Simulation summary

According to r²SCAN+U, BiNi$_2$FeO$_6$ (space group #146) has an energy above hull of 26 meV/atom, a density of 7.23 g/cm³ and a formation energy with spin-orbit coupling of -1.221 eV/atom.

According to PBEsol, ZnAlPSe (space group #160) (+2.4% (0001) biaxial strain) has an energy relative to the unstrained cell of 11.01 meV/atom and a mean in-plane stress, positive in tension of 3.563 GPa.

At the r²SCAN + spin-orbit coupling level, negative charge carriers (e⁻) in K$_2$PdP$_2$ (space group #63) (remark: The undoped crystal's own electrons and holes change the coefficient by 10 μV/K or more up to 10¹⁹ per cm³ at 900 K, and the second set's often at heavier doping and lower temperature too. Those values hang on the gap, and on giving electrons and holes the same relaxation time. r2SCAN usually makes a gap too narrow. HSE06 gives these bands a gap of 1.77 eV) shows a Seebeck coefficient at 600 K (doping 1e+18 per cm³) of -769 μV/K, a Seebeck coefficient at 600 K (doping 1e+19 per cm³) of -572 μV/K, a Seebeck coefficient at 600 K (doping 1e+20 per cm³) of -374 μV/K and a Seebeck coefficient at 600 K (doping 1e+21 per cm³) of -182 μV/K.

At the r²SCAN+U level, Rb$_4$AgPu$_3$O$_{12}$ (space group #87) shows a mean Bader charge (Rb) of 0.86 e, a mean Bader charge (Ag) of 0.79 e, a mean Bader charge (Pu) of 2.70 e and a mean Bader charge (O) of -1.03 e.